First-principles data

| Compound | Symmetry | Theory | Remark | Result |
|---|---|---|---|---|
| Mn2Co | Fmmm | DFT-PBEsol | another spin order may be lower | net magnetic moment 3.65 μB/formula unit |
| YbMnS2 | R-3m | DFT-r2SCAN | - | total spin moment 5.0 μB per formula unit |
| D022 TaPd3 | - | OFR2 | - | net magnetic moment 0.00 μB per formula unit |
| Mn5Pt | Cmmm | DFT-HSE06 | - | total magnetic moment 0.00 μB/formula unit |
| AgMnInSe3 | P1 | DFT-PBEsol | - | magnetic moment 0.00 μB/formula unit |
| MnInAsSe | R3m | LAK | not the ground state | net moment per formula unit 5.0 μB |
| dititanium carbide (Ti2C) | Fd-3m | DFT-r2SCAN | - | net magnetic moment 0.00 μB per formula unit |
| Zn2GaF8 | P-1 | r2SCAN+rVV10 | - | net moment 1.00 μB per formula unit |
| FeIr4Al3 | P4/mmm | WC | - | magnetic moment 4.27 μB/formula unit |
| DyNi2Ge2 | I4/mmm | DFT-PBEsol | other calculations of this phase find no net moment | magnetic moment 4.85 μB/formula unit |
| LiPaO3 | R-3m | r2SCAN+rVV10 | - | total magnetic moment 0.00 μB/formula unit |
| wurtzite-derived Mg2PN3 | - | DFT-HSE06 | - | magnetic moment 0.00 μB per formula unit |